Mg2SrS3 [P-3m1], interstitial S (S_i) | r2SCAN with HSE06 band edges | zero phonon line (electron capture at charge +1): 2.99 eV | relaxation energy (electron capture at charge +1): 0.56 eV | mean phonon energy (electron capture at charge +1): 38 meV | lower bound on the Huang Rhys factor (electron capture at charge +1): 14.8 | classical barrier to nonradiative capture (electron capture at charge +1): 2.64 eV | emission peak if radiative (electron capture at charge +1): 2.43 eV